Simulation summary

Q: What does HISS+SOC give for monoclinic ZrGe2 (zirconium germanide) (P2_1/m)?
A: The volume of the conventional unit cell is 107.3 Å³ and the number of formula units Z is 2.

Task: estimate the PBEsol result for cubic AlSe (aluminum selenide) (Fm-3m).
Answer: unit cell volume 157.8 Å³ and number of atoms in the cell 8

Task: estimate the r2SCAN result for Ca2MgZn3Ge4 (P-4m2).
Answer: volume of the conventional unit cell (10 atoms) 198.1 Å³ and volume per atom 19.81 Å³

Q: What does r2SCAN give for monoclinic Ti6AsPO (Cm)?
A: The cell volume is 255.1 Å³, the number of atoms in the cell is 18 and the volume per atom is 14.17 Å³.

Q: What does EAM (force field) give for rhombohedral AgCuAl2 intermetallic (R3m)?
A: The volume of the unit cell (hexagonal axes) is 188.0 Å³ and the number of atoms in the cell is 12.

Q: What does HSE06 give for cubic Au7Co intermetallic (Fm-3m) (remark: not the ground state)?
A: The volume of the unit cell is 547.6 Å³ and the number of atoms in the cell is 32.

Q: What does r2SCAN+rVV10 give for trigonal Ti2PtSe6 (titanium platinum selenide) (P-31m)?
A: The unit-cell volume (Z = 1) is 201.9 Å³ and the volume per atom is 22.43 Å³.

Q: What does r2SCAN give for cubic Cs2PtI6 (cesium platinum iodide) (Fm-3m)?
A: The cell volume V (Z = 4) is 1547 Å³ and the volume per atom is 42.98 Å³.

Task: estimate the r2SCAN+rVV10 result for triclinic InAsO4·H2O (P-1).
Answer: unit cell volume (Z = 2) 192.6 Å³

Q: What does PBE+D3 give for tetragonal VMoO5 (vanadium molybdenum oxide) (P4/n) (remark: D3 may have made this false)?
A: The volume of the conventional unit cell (Z = 2) is 190.8 Å³ and the volume per atom is 13.63 Å³.

Task: estimate the PBEsol result for orthorhombic LiC (lithium carbide) (Immm).
Answer: volume of the unit cell 91.16 Å³ and number of formula units Z 4

Q: What does PW91 give for B2 RuGa (Pm-3m)?
A: The cell volume is 27.90 Å³ and the number of formula units Z is 1.

Q: What does PBE give for cubic Sr2AuAs (strontium gold arsenide) (Fm-3m)?
A: The volume of the unit cell is 448.3 Å³ and the number of atoms in the cell is 16.

Task: estimate the r2SCAN+rVV10 result for orthorhombic Nb2WReTe8 (niobium tungsten rhenium telluride) (Pmm2).
Answer: unit-cell volume (Z = 1) 315.9 Å³

Task: estimate the PET-OMat-S (machine-learned potential) result for tetragonal HfZrV2Ge2 (hafnium zirconium vanadium germanide) (P4mm).
Answer: cell volume V 101.0 Å³ and number of formula units Z 1

Q: What does r2SCAN give for LaAgF4 (P-6)?
A: The unit cell volume (Z = 3) is 262.8 Å³.